crystal  symmetry  theory  remark  result
antiperovskite Sr3SbN  Pm-3m  HSE06+SOC  -  undoped conductivity σ divided by scattering time τ at 600 K 0.0010 ×10¹⁸ per Ω m s; undoped conductivity σ divided by scattering time τ at 900 K 0.030 ×10¹⁸ per Ω m s
MgCdTeSe  I212121  r2SCAN+SOC  -  ratio of a-axis electrical conductivity to relaxation time at 900 K without doping 0.00018 ×10¹⁸ per Ω m s; intrinsic σ/τ along b at 900 K 0.00017 ×10¹⁸ per Ω m s; relaxation-time-normalized electrical conductivity of the undoped crystal parallel to the c axis at 900 K 0.00017 ×10¹⁸ per Ω m s
strontium rhodium niobium oxide Sr4RhNbO8  Cmmm  r2SCAN+SOC  -  undoped conductivity σ divided by scattering time τ at 900 K 0.00042 ×10¹⁸ per Ω m s
half-Heusler HoNiSb  -  r2SCAN+SOC  The undoped crystal's own electrons and holes change the coefficient by 10 μV/K or more up to 10¹⁹ per cm³ at 600 K and up to 10²⁰ at 900 K, and the second set's often at heavier doping and lower temperature too. Those values hang on the gap, and on giving electrons and holes the same relaxation time. In the DFT code and without spin-orbit coupling, HSE06 gives these bands a gap of 0.44 eV  undoped conductivity σ divided by scattering time τ at 300 K 0.0028 ×10¹⁸ per Ω m s; undoped conductivity σ divided by scattering time τ at 600 K 0.33 ×10¹⁸ per Ω m s; undoped conductivity σ divided by scattering time τ at 900 K 2.0 ×10¹⁸ per Ω m s